Within r2SCAN meta-GGA, RaBPO₅ in P3₂21, #154 is found to have an electron density of states mass of 0.44 m_e, an effective density of conduction states at 300 K of 7.3e+18 per cm³, a distance to the next conduction band of 1.32 eV, a hole mass of 2.8 m_e, a hole density of states mass of 2.7 m_e and an effective density of valence states at 300 K of 1.1e+20 per cm³. Sn₄Pt₂Cr in R-3m, #166 was studied in r2SCAN meta-GGA, where its energy of formation equals -0.36 eV per atom. Holes in GaRbCl₄ in Pnma, #62 was studied in HSE06 + spin-orbit coupling (remark: The holes are so heavy that they may hop rather than move in bands, which the calculation assumes), where its Seebeck coefficient at 900 K (doping 1e+18 per cm³) equals 840 μV/K, its Seebeck coefficient at 900 K (doping 1e+19 per cm³) equals 642 μV/K, its Seebeck coefficient at 900 K (doping 1e+20 per cm³) equals 444 μV/K and its Seebeck coefficient at 900 K (doping 1e+21 per cm³) equals 246 μV/K. W₂YCsO₈ in P-3m1, #164 was studied in r2SCAN meta-GGA, where its field gradient Vzz (W) equals 3.62 ×10²¹ V/m² and its field gradient's asymmetry (W) equals 0.00.